ScAlZrSe5 (P-1) was studied in r2SCAN+rVV10, where its ρ equals 4.54 g/cm^3 and its energy of cohesion equals 4.86 eV atom⁻¹.